DFT results

DFT-PBEsol predicts that In$_2$GaAl$_3$As$_6$ [P-4m2] has a cell volume V of 293.5 Å³ and a number of formula units Z of 1.